According to DFT-r2SCAN, the (100) surface of Bi2In3O8 (C2/m) has a surface energy of 0.25 J/m2.
According to DFT-r2SCAN, the (110) surface of MoZn12 (Im-3) has a surface energy of 0.81 J/m2.
According to r²SCAN+rVV10, the (11-1) surface of Na3ZrNbSi3O12 (Cc) has a surface energy of 1.04 J/m2.
At the DFT-r2SCAN level, the (100) surface of SrMgAgSn2 (I-4m2) (d_slab = 11.5 Å) shows a surface energy of 0.83 J/m2.
According to DFT (LDA), the (11-20) surface of KLaS2 (potassium lanthanum sulfide) (R-3m) (d_slab = 10.6 Å) (remark: doubtful: it includes the strain energy of another functional's geometry) has a surface energy of 0.82 J/m2.
According to DFT-r2SCAN, the (221) surface of Hf2Be2Tl (P4/mbm) has a surface energy of 2.11 J/m2.
According to DFT-r2SCAN, the (11-20) surface of MgHgBeS3 (P3m1) (d_slab = 5.8 Å) has a surface energy of 0.34 J/m2.
According to DFT-r2SCAN, the (110) surface of Ag5InF8 (C2/m) (outermost layer a half layer of Ag, subsurface Ag and F) has a surface energy of 0.33 J/m2.